Simulation summary

| Crystal | Functional | Remark | Result |
|---|---|---|---|
| R-3m BaGeF6(01-12) on P42/m La2Pd2O5(111) | r2SCAN+rVV10 | - | W_sep 0.935 J m⁻²; d_min (film–substrate) 2.14 Å; interface dipole barrier 0.190 eV |
| LuS (100) on CaIn2P2 (10-10) | r2SCAN+rVV10 | this method failed a lab check: work of separation | W_sep 0.66 J m⁻² |
| P-6m2 NbN(10-10) on Pm-3m SrTl(110) | r2SCAN+rVV10 | - | W_sep 1.61 J m⁻²; d_min (film–substrate) 2.45 Å; contact potential difference 2.28 eV |
| R-3c Al2O3(0001) on R3m InSe(0001) | r2SCAN+rVV10 | - | W_sep 0.392 J m⁻²; d_min (film–substrate) 2.81 Å; interface dipole barrier 0.309 eV |
| P42/mnm MoO2(101) on Pm-3m ScPd3(111) | r2SCAN+rVV10 | - | W_sep 2.66 J m⁻²; d_min (film–substrate) 2.04 Å |
| MoP2 (111) on NbSe3 (001) | r2SCAN+rVV10 | - | W_sep 0.92 J m⁻²; d_min (film–substrate) 2.37 Å; contact potential difference 0.26 eV |
| P-3m1 PtS2(0001) on P63/mmc WS2(0001) | r2SCAN+rVV10 | - | W_sep 0.30 J m⁻²; d_min (film–substrate) 3.36 Å; interface dipole barrier 0.09 eV |
| Be(0001) on MgO(110) (rock salt structure) | r2SCAN+rVV10 | this method failed a lab check: a work of adhesion's change between two substrates | W_sep 1.89 J m⁻²; W_adh (upper limit 2 × metal surface energy) 1.89 J m⁻²; contact angle 93 deg |